Computed values

Calculations on CdZn2STe2 [I-4m2] (uniaxial strain ε = +1.5% along [001]) with r2SCAN meta-GGA yield an atomic volume of 27.4 Å3/atom.
Calculations on BaNb2F12 [P1] with r2SCAN shifted to the HSE06 gap yield a long-wavelength refractive index of 1.53, an optical permittivity ε_opt of 2.33, a n at 589 nm of 1.54, an optical birefringence (λ → ∞) of 0.040, an optical anisotropy Δn (589 nm) of 0.042 and an Abbe coefficient of 57.
Calculations on SrMg2N2(10-11) with a Ti2O(01-11) overlayer with r2SCAN+rVV10 (remark: this method failed a lab check: work of separation) yield an ideal work of separation (W_sep) of 1.00 J m-2.
With r2SCAN meta-GGA, we obtain for Mg2Ag3Zn2 [C2/m] an Ag 4d partial density of states at the Fermi level per eV per Ag atom of 0.028 and a Zn 3d partial density of states at the Fermi level per eV per Zn atom of 0.005.
With HSE06 hybrid DFT, we obtain for ScCuSe2 [R-3m] an elastic modulus C33 of 192.3 GPa, an elastic modulus C44 of 1.51 GPa and a Hill-averaged Poisson ratio of 0.405.
Calculations on Ca5YGa6 [Immm] with r2SCAN meta-GGA yield a shear modulus G of 20.0 GPa, an E-modulus of 52.2 GPa, a negative ratio of transverse to axial strain of 0.31, a crystallographic density D_x of 4.09 g/cm^3, a bulk modulus B of 43.9 GPa and a universal anisotropy index (5G_V/G_R + K_V/K_R − 6) of 11.
With r2SCAN+rVV10, we obtain for NaSmP2S6 [P21/c] a formation energy from the elements of -1.11 eV/atom.
Calculations on conduction electrons in CdP2 [Pna21] with HSE06 + SOC yield a peak τ-scaled power factor σS²/τ at 300 K of 9.6 ×10¹⁰ W/(m K² s), a peak τ-scaled power factor σS²/τ at 600 K of 26 ×10¹⁰ W/(m K² s) and a peak τ-scaled power factor σS²/τ at 900 K of 42 ×10¹⁰ W/(m K² s).